Simulation summary

r²SCAN+U gives CuNpO4 (space group P21/c) a calculated bandgap of 1.35 eV.